{"compound": "Ba3Fe2NpO9", "space_group": "P-3m1", "method": "r2SCAN+U", "energy above hull [meV/atom]": 0.0, "density [g/cm³]": 7.19, "formation energy with spin-orbit coupling [eV/atom]": -2.844}
{"compound": "cubic CrN(100)/tetragonal Ga2AsP(100) [zincblende (110)] heterointerface", "method": "r2SCAN+rVV10 with HSE06 band edges", "valence offset (film less substrate) [eV]": -0.40, "conduction offset (film less substrate) [eV]": -0.54}
{"compound": "CaEuPd4Tl2", "space_group": "P-6m2", "method": "r2SCAN", "plasma frequency [eV]": 4.43, "rms Fermi velocity [×10⁵ m/s]": 5.61, "resistivity times mean free path [×10⁻¹⁶ Ω m²]": 15.3, "lowest plasma frequency [eV]": 3.02, "highest plasma frequency [eV]": 4.99, "resistivity times mean free path along best axis [×10⁻¹⁶ Ω m²]": 12.1}
{"compound": "cubic Rb2KGaF6", "method": "SevenNet-l3i5 (machine-learned potential)", "volume [Å³ per atom]": 18.0}
{"compound": "Tm2RuB6", "space_group": "Pbam", "method": "r2SCAN", "unscreened plasma energy of free electrons [eV]": 1.74, "least unscreened plasma energy over polarisations [eV]": 1.32, "lowest plasmon [eV]": 20.58, "sunlight absorbed by an opaque piece [%]": 54, "daylight through a 10 nm film [%]": 23, "width of hyperbolic range [eV]": 0.00}
{"compound": "Sc6NiRu2Ir3", "space_group": "C2/m", "method": "r2SCAN", "volume [Å³ per atom]": 16.3}
{"compound": "NiIrF6", "space_group": "R-3", "method": "r2SCAN+U", "rms displacement along one axis at 0 K (Ni) [Å]": 0.041, "rms displacement along one axis at 0 K (Ir) [Å]": 0.029, "rms displacement along one axis at 0 K (F) [Å]": 0.061}
{"compound": "LaCu2", "space_group": "P6/mmm", "method": "revPBE+D3", "lattice constant a [Å]": 4.299, "lattice constant c [Å]": 3.626, "expt.": "a = 4.346, c = 3.807 Å (AlB2 type, X-ray powder diffraction)"}
{"compound": "A-site-ordered perovskite LaCu3Fe4O12", "method": "r2SCAN", "calculated band gap [eV]": 0.00}
{"compound": "HgTl2O", "space_group": "R3m", "system": "(11-20) surface", "method": "r2SCAN", "surface energy [J/m²]": 0.23}
{"compound": "ScAs3O9", "space_group": "Cc", "method": "r2SCAN", "elastic constant (C11) [GPa]": 86.8, "elastic constant (C12) [GPa]": 32.5, "elastic constant (C13) [GPa]": 15.1, "elastic constant (C22) [GPa]": 80.8, "elastic constant (C23) [GPa]": 25.5, "elastic constant (C33) [GPa]": 55.4}
{"compound": "Sn2Ge2STe3", "space_group": "R3m", "method": "optB88-vdW", "remark": "doubtful: it includes the strain energy of another functional's geometry", "formation energy [eV per atom]": -0.26}
{"compound": "Ba4TeSe3", "space_group": "I4/mmm", "method": "r2SCAN+rVV10", "bulk over shear modulus": 1.72, "longitudinal sound speed [km/s]": 3.67, "transverse sound speed [km/s]": 2.10, "mean sound speed [km/s]": 2.33, "Debye temperature [K]": 207, "minimum lattice thermal conductivity [W/(m K)]": 0.39}
{"compound": "SrSmNiO4", "space_group": "I4mm", "system": "(211)-oriented surface", "method": "r2SCAN", "surface energy [J/m²]": 1.33}
{"compound": "CsCl-type potassium hydride", "space_group": "Pm-3m", "system": "-2.4% biaxial strain parallel to (001)", "method": "HSE06", "remark": "without LO-TO splitting", "highest zone-center phonon [cm⁻¹]": 446}
{"compound": "LuPd5Al2", "space_group": "I4/mmm", "method": "optB86b-vdW", "density of states within about 0.2 eV of the Fermi level [states/eV per atom]": 0.255}